{"formula": "wurtzite lithium chloride", "xc": "r2SCAN", "high-frequency edge of the phonon DOS [cm-1]": 445, "maximum ω_LO(Γ) [cm-1]": 445, "first moment of the normalized phonon density of states [cm-1]": 232, "Debye temperature from the mean phonon frequency [K]": 444, "largest phonon band gap [cm-1]": 120, "zero-point energy [meV atom⁻¹]": 43.1, "expt.": "LiCl (Fm-3m): zone-centre LO phonon = 398 cm⁻¹ (derived from TO frequency and measured dielectric constants, Lyddane-Sachs-Teller relation), Debye temperature = 420 K"}
{"formula": "K2Cu2GeBr6", "sg": "C2/m", "xc": "r2SCAN", "E_g (r2SCAN, no SOC) [eV]": 1.60}
{"formula": "TiCu₃", "sg": "Pm3̄m", "xc": "LDA", "remark": "doubtful", "bulk modulus B [GPa]": 163}
{"formula": "Hf₂CrZn", "sg": "P4/mmm", "xc": "r2SCAN", "ΔE_f [eV/atom]": 0.0}